{"compound": "silver tetraiodozincate", "space_group": "#82", "method": "SevenNet-0 (machine-learned potential)", "unit cell volume [Å³]": 525.5, "number of formula units Z": 2, "volume per atom [Å³]": 37.53}
{"compound": "Sr2Cr3As2O2", "space_group": "#119", "method": "DFT-r2SCAN", "unit cell volume [Å³]": 305.3, "number of atoms in the cell": 18, "volume per atom [Å³]": 16.96}
{"compound": "SrGa2Si4", "space_group": "#36", "method": "DFT-r2SCAN", "unit cell volume (28 atoms) [Å³]": 577.9}
{"compound": "InGa2AsSb2", "space_group": "I-4m2", "method": "DFT-r2SCAN", "unit cell volume (12 atoms) [Å³]": 345.0}
{"compound": "Sc3B", "space_group": "#164", "method": "DFT-r2SCAN", "unit cell volume (8 atoms) [Å³]": 153.5, "volume per atom [Å³]": 19.19}
{"compound": "AuCuZn2", "space_group": "#59", "method": "vdW-DF3-opt1", "unit cell volume [Å³]": 111.6, "number of atoms in the cell": 8, "volume per atom [Å³]": 13.95}
{"compound": "V2C", "space_group": "P-31m", "method": "DFT-PBEsol", "unit cell volume [Å³]": 95.56, "number of atoms in the cell": 9, "volume per atom [Å³]": 10.62}
{"compound": "PtTe", "space_group": "R-3m", "method": "DFT (LDA)", "unit cell volume (hexagonal axes, 12 atoms) [Å³]": 267.2, "volume per atom [Å³]": 22.27}
{"compound": "potassium hexafluoroaluminate", "space_group": "#139", "method": "PET-MAD-S 1.6 (machine-learned potential)", "unit cell volume [Å³]": 330.0, "number of formula units Z": 2, "volume per atom [Å³]": 16.50}
{"compound": "CdSiS", "space_group": "#156", "method": "rev-vdW-DF2", "unit cell volume (3 atoms) [Å³]": 66.45}
{"compound": "Eu2ZnH4Cl2", "space_group": "#5", "method": "DFT-r2SCAN", "unit cell volume (18 atoms) [Å³]": 290.3, "volume per atom [Å³]": 16.13}
{"compound": "silver(I) nitrate", "space_group": "#62", "method": "DFT-r2SCAN", "unit cell volume (20 atoms) [Å³]": 261.0}